First-principles data

Crystal; Symmetry; Case; Theory; Remark; Result
Zr3MnPd12; P4/mmm; neutral Zr vacancy; r2SCAN; -; vacancy-induced change in total magnetic moment 0.00 Bohr magnetons
tetragonal silver copper aluminum telluride AgCuAl2Te4; I-4; -; HSE06; -; calculated band gap 2.1 eV
tetragonal zirconium copper germanide ZrCuGe2; P4/nmm; -; r2SCAN+rVV10; -; formation energy from the elements -0.5 eV atom⁻¹
triclinic ordered TiGe0.25Si1.75; P-1; -; r2SCAN; -; "rms vibrational amplitude of titanium along a single axis at T = 298 K 0.058 Å; rms vibrational amplitude of germanium along a single axis at T = 298 K 0.067 Å; rms vibrational amplitude of silicon along a single axis at T = 298 K 0.069 Å"
Er5Pt2Bi; I4/mcm; -; r2SCAN; -; bulk modulus B 72 GPa
monoclinic Na2Sb4O7; C2/c; substitutional Te on the Sb site, site 8f at 0.21 0.43 0.28; HSE06; -; "trap level Et − Ev (3−/1+) 2.86 eV; trap depth Ec − Et (3−/1+) 1.18 eV"
triclinic Bi2S6O21; P-1; H at an interstitial site; HSE06; -; "trap level Et − Ev (1−/1+) 3.35 eV; trap depth Ec − Et (1−/1+) 2.65 eV"
monoclinic Nd5As2O10Cl; C2/m; -; HSE06; 4f levels left out; calculated band gap 4.5 eV
triclinic AgIn8Ga7Al16O48; P1; -; HSE06; -; formation energy from the elements -2.3 eV atom⁻¹
orthorhombic barium gallium germanide Ba2Ga5Ge; Cmcm; -; r2SCAN; -; "mean Ba Bader volume 26.9 Å³; mean Ga Bader volume 23.2 Å³; mean Ge Bader volume 30.1 Å³"
orthorhombic vanadium manganese germanide VMnGe; Pnma; -; r2SCAN; -; "ρλ product along the least favorable axis 49.6 ×10⁻¹⁶ Ω m²; degree of transport spin polarisation -66 %"
trigonal tin vanadium molybdenum telluride Sn2VMo2Te10; P-3m1; -; rVV10; -; formation energy from the elements 0.0 eV atom⁻¹
InCrSe2; R-3m; -; r2SCAN; -; volume 24 Å3/atom
triclinic Al4Si13O32; P1; -; HSE06; -; calculated minimum direct energy gap 6.71 eV
tetragonal Hg2SiTe4; I-42m; -; PBEsol; -; bulk modulus B 26 GPa
tetragonal ordered Mg0.5Hg0.25Cd0.25Se(101) surface; I-42m; terminated by a half layer of Se over Hg, from the bulk band edges; HSE06; -; surface ionization potential (IP) 6.9 eV
cubic intermetallic Cr2Ru; Fd-3m; -; HSE06; -; density of electronic states g(E) within roughly 0.2 eV on either side of the Fermi level 0.597 states/eV per atom
rhombohedral CrMo2Se2S4; R3m; -; r2SCAN+rVV10; -; "Vzz(Cr) -3.80 ×10²¹ V/m²; asymmetry parameter of the electric field gradient at Cr 0.75; absolute value of the nuclear quadrupole coupling constant of chromium 13.8 MHz; highest zero-field quadrupole resonance frequency of the Cr nuclei 7.51 MHz"
Ti6PtZn; Pm-3; -; r2SCAN; -; "volume dependence of the magnetic moment, ∂ln m/∂ln V 2.92; bulk modulus (K) 138 GPa"
orthorhombic intermetallic VMoNiIr; Pmmm; -; r2SCAN; -; "Vzz(Ni) -1.89 ×10²¹ V/m²; asymmetry parameter of the electric field gradient at Ni 0.01; absolute value of the nuclear quadrupole coupling constant of nickel 7.39 MHz; highest zero-field quadrupole resonance frequency of the Ni nuclei 3.69 MHz"
ZnO; P63mc; -; r2SCAN; signs depend on the cell's orientation; "ionic part of the EO coefficient r33 -0.54 pm/V; ionic part of the EO coefficient r13 0.08 pm/V; ionic part of the EO coefficient r51 0.19 pm/V"
Cu2Au2Sn; P4/mbm; -; r2SCAN; -; "plasma energy ħω_p 6.59 eV; root-mean-square Fermi velocity 9.79 ×10⁵ m/s; electrical resistivity times electron MFP 11.7 ×10⁻¹⁶ Ω m²; ħω_p,min 6.42 eV; highest plasma frequency ωp in any direction 6.67 eV; ρλ product along the best axis 11.5 ×10⁻¹⁶ Ω m²"
C2/m As2Te3(001)/R-3m GeSb2Te4(0001) heterointerface; -; -; r2SCAN+rVV10 with HSE06 band edges; -; band offset CBM(As2Te3) − CBM(GeSb2Te4) 0.364 eV
monoclinic CsPO2S; P21/c; -; r2SCAN; -; "distance to the convex hull 9 meV per atom; cohesive energy 4.45 eV atom⁻¹; D_calc 3.12 g cm⁻³"
zinc-blende MgSe; F-43m; substitutional Cu on the Mg site; HSE06; -; "trap level Et − Ev (0/1+) 0.20 eV; trap depth Ec − Et (0/1+) 3.47 eV; trap level Et − Ev (1−/0) 1.52 eV; trap depth Ec − Et (1−/0) 2.14 eV"
rhombohedral lead tin telluride PbSnTe2(11-20) surface; R3m; 4.4 Å film; PBEsol; -; conduction band minimum below the vacuum level 4.0 eV
orthorhombic chromium iron aluminum boride CrFeAlB2; Amm2; -; r2SCAN; -; "Vzz(Cr) -2.59 ×10²¹ V/m²; asymmetry parameter of the electric field gradient at Cr 0.83; absolute value of the nuclear quadrupole coupling constant of chromium 9.40 MHz; highest zero-field quadrupole resonance frequency of the Cr nuclei 5.21 MHz; Vzz(Fe) -1.04 ×10²¹ V/m²; asymmetry parameter of the electric field gradient at Fe 0.67"
rhombohedral strontium bismuth zirconium oxide SrBi2ZrO6; R3; -; r2SCAN+D3(BJ)-ATM; -; formation energy from the elements -2.4 eV atom⁻¹
orthorhombic tantalum niobium silicide TaNbSi; Fmmm; -; r2SCAN; -; "plasma energy ħω_p 3.28 eV; root-mean-square Fermi velocity 3.65 ×10⁵ m/s; electrical resistivity times electron MFP 18.1 ×10⁻¹⁶ Ω m²; ħω_p,min 2.91 eV; highest plasma frequency ωp in any direction 3.83 eV; ρλ product along the best axis 14.8 ×10⁻¹⁶ Ω m²"
trigonal SrCu2GeS4; P3221; -; HSE06; -; calculated minimum direct energy gap 2.51 eV
Rb2SrBe2H8; R-3m; -; r2SCAN+rVV10; -; volume 13 Å3/atom
monoclinic ordered Sr0.5Ca1.5Cu; C2/m; -; r2SCAN; -; volume 32 Å3/atom